Calculated properties

At the GGA-PBE level, CrReO4 (C2/m, no. 12) shows a unit-cell volume of 249.1 Å³ and a number of formula units Z of 4.
According to r2SCAN+rVV10, MgLaRh4 (F-43m, no. 216) has a unit-cell volume of 418.2 Å³ and a number of formula units Z of 4.
According to HSE06 hybrid DFT, SrCaSe2S2 (Pnc2, no. 30) has a unit-cell volume of 291.5 Å³ and a number of atoms in the cell of 12.
At the GGA-PBEsol level, MgSc2N (P63/mmc) shows a unit-cell volume (Z = 2) of 139.6 Å³ and a volume per atom of 17.44 Å³.
At the r2SCAN meta-GGA level, LaBiAl2O6 (I4mm, no. 107) shows a unit-cell volume of 219.3 Å³, a number of atoms in the cell of 20 and a volume per atom of 10.96 Å³.
According to GGA-PBE, Sc2AlGaN4 (Cm, no. 8) has a unit-cell volume of 166.9 Å³ and a number of formula units Z of 2.
According to MACE-MPA-0 (machine-learned potential), In2TaNbO8 (C2, no. 5) has a unit-cell volume of 604.5 Å³ and a number of formula units Z of 4.
According to PET-OMAD-S (machine-learned potential), rock-salt NaBr has a unit-cell volume of 208.9 Å³ and a number of formula units Z of 4.
According to GGA-PBE, CdMg4Se5 (I-4m2, no. 119) has a unit-cell volume of 549.9 Å³, a number of formula units Z of 2 and a volume per atom of 27.49 Å³.
At the PBEsol+D3(BJ) level, CsLiCdTe2 (I-4m2, no. 119) shows a unit-cell volume (10 atoms) of 303.4 Å³.
At the SevenNet-l3i5 (machine-learned potential) level, Sr3Cu2Fe2O5S2 (I4/mmm, no. 139) shows a unit-cell volume (28 atoms) of 416.8 Å³.
According to r2SCAN+U, Sr2CrMoO6 (C2/m, no. 12) has a unit-cell volume of 241.0 Å³ and a number of atoms in the cell of 20.
According to vdW-DF-cx, Sr3ZrSn2O9 (Pmm2, no. 25) (remark: doubtful) has a unit-cell volume of 208.5 Å³ and a number of atoms in the cell of 15.
According to HSE12, Hf2S3 (C2/m, no. 12) has a unit-cell volume (Z = 4) of 392.3 Å³.
At the r2SCAN+rVV10 level, Tl2LaYSe4 (P2/m) shows a unit-cell volume (Z = 1) of 241.0 Å³.
At the r2SCAN meta-GGA level, FeCo3 (Pm-3m, no. 221) shows a unit-cell volume (Z = 1) of 44.24 Å³.